Computed values

Calculations on orthorhombic Cs2PtSb2 (Cmcm) with r2SCAN+rVV10 yield a cell volume of 767.4 Å³ and a number of formula units Z of 4.
With r²SCAN, we obtain for YThW2N6 (Imm2) a cell volume (20 atoms) of 243.6 Å³.
Calculations on trigonal Al4AsSb3 (P3m1) with GGA-PBEsol yield a cell volume of 221.4 Å³ and a number of formula units Z of 1.
With r²SCAN, we obtain for orthorhombic LaNi (Cmcm) a cell volume (Z = 4) of 181.9 Å³.
Calculations on cubic Zn7Be24SiTe32 (P-43m) with r2SCANh yield a cell volume (64 atoms) of 1550 Å³.
Calculations on orthorhombic MnCo7 (Pmm2) with GGA-PBE (remark: doubtful) yield a cell volume (8 atoms) of 86.15 Å³ and a volume per atom of 10.77 Å³.
Calculations on tetragonal PrIr4B4 (P4_2/n) with r²SCAN yield a cell volume (Z = 2) of 234.2 Å³.
With GGA-PBEsol, we obtain for tetragonal LaCu2O4 (I4_1/a) a cell volume of 331.5 Å³ and a number of formula units Z of 4.
With PBE0, we obtain for triclinic Zr7V(P2O7)8 (P-1) a cell volume of 1172 Å³, a number of formula units Z of 1 and a volume per atom of 14.65 Å³.
With r²SCAN, we obtain for orthorhombic zinc indate (ZnIn2O4) (Pnma) a cell volume (Z = 4) of 360.1 Å³.
Calculations on tetragonal Ta2Zn3Al14Ge (P4/nmm) with r²SCAN yield a cell volume of 630.0 Å³ and a number of formula units Z of 2.
With MACE-MPA-0 (machine-learned potential), we obtain for orthorhombic SrMgMn2O5 (Pmmm) (remark: not the ground state) a cell volume (9 atoms) of 112.8 Å³ and a volume per atom of 12.53 Å³.